We ran r²SCAN on W3Mo3RuIr [R3] and found that its unit-cell parameter a is 7.036 Å and its c lattice constant is 8.611 Å. We ran r²SCAN on WZn7 [Fm-3m] and found that its V/N is 14.3 Å3/atom. When LaCoGe2 [Cmcm] is calculated with r²SCAN, the La RMS displacement per axis at 298 K is 0.077 Å, the Co RMS displacement per axis at 298 K is 0.084 Å and the Ge RMS displacement per axis at 298 K is 0.085 Å. When the Sr3As4 (010) surface [Fdd2] (terminated by SrAs over SrAs2) is calculated with r²SCAN+rVV10, the As surface-atom displacement along the outward normal, referenced to the slab center is 0.00 Å and the Sr surface-atom displacement along the outward normal, referenced to the slab center is -0.10 Å. When C10H15N3O8 [P1] is calculated with r²SCAN+rVV10, the mean C Bader volume is 6.7 Å^3, the mean H Bader volume is 3.9 Å^3, the mean O Bader volume is 16.2 Å^3 and the mean N Bader volume is 13.2 Å^3. When CoHfF6 [R-3m] is calculated with r²SCAN+U, the splitting between the top valence band and the next same-spin band is 0.00 eV. We ran r²SCAN on BaB2C2 [I4/mcm] and found that its dE_g/dP is -14.8 meV/GPa, its calculated band-gap deformation potential dE_g/d ln V is 1.70 eV, its calculated hydrostatic deformation potential of the lowest direct gap (dE/d ln V) is 0.17 eV and its bulk modulus of elasticity is 115 GPa. We ran a thermal average over PBEsol's bands (fitted to HSE06's) on ordered W0.5Mo0.5S2 [P-6m2] (carriers: holes) and found that its hole conductivity effective mass (HSE06 bands) is 0.700 m_0.